SrMg3SiN4 (I4_1/a, No. 88) | vdW-DF2 | unit cell volume (Z = 16) 1892 Å³
Ta2V4C3N3 (P3m1) | HSE06 | volume of the conventional unit cell 111.5 Å³ | number of formula units Z 1